Computed values

Formula	expt.	Method	Remark	Result
cubic YSb(100) contact to half-Heusler YNiSb(100)	-	r2SCAN+rVV10 with HSE06 band edges	this method failed a lab check: a barrier's change between two metals on one substrate	Φ_Bn 0.28 eV; Φ_Bp 0.12 eV
face-centered cubic Pt(100) contact to tetragonal SrMoO4(001)	-	r2SCAN+rVV10 with HSE06 band edges	this method failed a lab check: a barrier's change between two metals on one substrate	Φ_Bn 1.39 eV; Φ_Bp 3.80 eV
La2SiO5(100) covered by CuPd(110)	-	r2SCAN+rVV10 with HSE06 band edges	-	Φ_Bn 3.22 eV
trigonal Sc2C(01-11) contact to cubic CdTe(100)	-	r2SCAN+rVV10 with HSE06 band edges	this method failed a lab check: a barrier's change between two metals on one substrate	Φ_Bn 0.41 eV; Φ_Bp 0.88 eV
P63/mmc Ho(0001) on P41212 SiO2(101)	-	r2SCAN+rVV10 with HSE06 band edges	this method failed a lab check: a barrier's change between two metals on one substrate; 4f levels left out	Φ_Bn 1.65 eV; Φ_Bp 5.90 eV
P6/mmm NbB2(11-20) on Fm-3m RbBr(100)	-	r2SCAN+rVV10 with HSE06 band edges	this method failed a lab check: a barrier's change between two metals on one substrate	Φ_Bn 1.76 eV; Φ_Bp 3.60 eV
CoSi2/BP(110) interface	-	r2SCAN with HSE06 band edges	this method failed a lab check: a barrier's change between two contacts on one III–V crystal; this method failed a lab check: a barrier's change between two nitrides or other such compounds on Si or Ge	Φ_Bn 1.20 eV; Φ_Bp 0.75 eV
Mg/InAs(110) interface	-	r2SCAN with HSE06 band edges	this method failed a lab check: a barrier's change between two contacts on one III–V crystal; this method failed a lab check: a barrier's change between two nitrides or other such compounds on Si or Ge	Φ_Bn -0.692 eV; Φ_Bp 0.941 eV
ZnGa2O4(001) covered by Ta(110)	-	r2SCAN+rVV10 with HSE06 band edges	-	Φ_Bn 0.59 eV
Os/GaN(000-1) interface	-	r2SCAN with HSE06 band edges	this method failed its lab check	Φ_Bn 1.21 eV; Φ_Bp 1.94 eV
Fm-3m Au(110) on Pnma BaCu2Se2(101)	-	r2SCAN+rVV10 with HSE06 band edges	this method failed a lab check: a barrier's change between two metals on one substrate	Φ_Bn 1.18 eV; Φ_Bp 0.514 eV
monoclinic CuAl(11-2) contact to orthorhombic LaAsTe(101)	-	r2SCAN+rVV10 with HSE06 band edges	this method failed a lab check: a barrier's change between two metals on one substrate	Φ_Bn 0.09 eV
R-3m Bi(0001) on F-43m AlAs(110)	-	r2SCAN+rVV10 with HSE06 band edges	this method failed a lab check: a barrier's change between two metals on one substrate	Φ_Bn 0.99 eV; Φ_Bp 0.99 eV
P-Ti3AlC(100) contact to 2H delafossite AgAlO2(10-10)	-	r2SCAN+rVV10 with HSE06 band edges	this method failed a lab check: a barrier's change between two metals on one substrate	Φ_Bn 0.98 eV; Φ_Bp 1.89 eV
LaSi2/InP(110) interface	-	r2SCAN with HSE06 band edges	this method failed a lab check: a barrier's change between two contacts on one III–V crystal; this method failed a lab check: a barrier's change between two nitrides or other such compounds on Si or Ge	Φ_Bn 0.24 eV; Φ_Bp 1.09 eV
cubic TaC(100) contact to cubic Lu2Ti2O7(100)	-	r2SCAN+rVV10 with HSE06 band edges	this method failed a lab check: a barrier's change between two metals on one substrate	Φ_Bn 0.42 eV; Φ_Bp 3.85 eV
cubic YSb(100) contact to tetragonal SrTiN2(001)	-	r2SCAN+rVV10 with HSE06 band edges	this method failed a lab check: a barrier's change between two metals on one substrate	Φ_Bn 1.48 eV; Φ_Bp 0.43 eV
1L-InSe contacted by Co(0001)	-	r2SCAN+rVV10 with HSE06 band edges	this method failed a lab check: a barrier's change between two contacts, against spectra	Φ_Bn 0.289 eV; Φ_Bp 2.123 eV
Er3Si5/CdTe(001) interface	-	r2SCAN with HSE06 band edges	this method failed a lab check: a barrier's change between two contacts on one III–V crystal; this method failed a lab check: a barrier's change between two nitrides or other such compounds on Si or Ge; 4f levels left out	Φ_Bn 0.00867 eV; Φ_Bp 1.23 eV
fcc Co(111) contact to trigonal SnSe2(0001)	-	r2SCAN+rVV10 with HSE06 band edges	this method failed a lab check: a barrier's change between two metals on one substrate	Φ_Bn 0.13 eV; Φ_Bp 1.14 eV
Cr/BeTe(001) interface	-	r2SCAN with HSE06 band edges	this method failed a lab check: a barrier's change between two contacts on one III–V crystal; this method failed a lab check: a barrier's change between two nitrides or other such compounds on Si or Ge	Φ_Bn 2.32 eV; Φ_Bp 0.09 eV
cubic TaIr3(110) contact to rhombohedral B6P(01-12)	-	r2SCAN+rVV10 with HSE06 band edges	this method failed a lab check: a barrier's change between two metals on one substrate	Φ_Bn 1.44 eV; Φ_Bp 1.76 eV
1L-SnS2 contacted by NiTe2	-	r2SCAN+rVV10 with HSE06 band edges	this method failed a lab check: a barrier's change between two contacts, against spectra	Φ_Bn 0.276 eV; Φ_Bp 2.188 eV
AlPrO3 gate dielectric on GaN	-	r2SCAN with hybrid band edges	a learned potential made the glass; this method failed a lab check: barrier for electrons; 4f levels left out	conduction band step from the semiconductor to the insulator 1.931 eV
Im-3m Na(100) on Pm-3m UO3(100)	-	r2SCAN+rVV10 with HSE06 band edges	this method failed a lab check: a barrier's change between two metals on one substrate	Φ_Bn 0.318 eV; Φ_Bp 2.02 eV
hexagonal Cr2AlC(0001) contact to rhombohedral RbTmO2(10-14), fit 2	-	r2SCAN+rVV10 with HSE06 band edges	this method failed a lab check: a barrier's change between two metals on one substrate; 4f levels left out	Φ_Bn 1.45 eV; Φ_Bp 3.67 eV
Cu2Sb on SiGe(001)	-	r2SCAN with HSE06 band edges	this method failed its lab check	Φ_Bn 0.75 eV; Φ_Bp 0.29 eV
cubic TiN(100) contact to rhombohedral RbTbS2(10-14)	-	r2SCAN+rVV10 with HSE06 band edges	this method failed a lab check: a barrier's change between two metals on one substrate; 4f levels left out	Φ_Bn 0.505 eV; Φ_Bp 2.62 eV
Cr/Si(110) interface	Cr on Si: Schottky barrier for electrons 0.58 eV (n-type), Schottky barrier for holes 0.5 eV (p-type Si)	r2SCAN with HSE06 band edges	-	Φ_Bn 0.376 eV; Φ_Bp 0.743 eV
Nb(110) on ZrO2(001) (baddeleyite structure)	-	r2SCAN+rVV10 with HSE06 band edges	-	Φ_Bn 1.03 eV
orthorhombic PtGe2(101) contact to anti-K2NiF4-type Ca4P2O(001)	-	r2SCAN+rVV10 with HSE06 band edges	this method failed a lab check: a barrier's change between two metals on one substrate	Φ_Bn 0.87 eV; Φ_Bp 1.16 eV
hexagonal Cd(10-11) contact to cubic CoO(100)	-	r2SCAN+rVV10 with HSE06 band edges	this method failed a lab check: a barrier's change between two metals on one substrate	Φ_Bn 2.02 eV; Φ_Bp 1.59 eV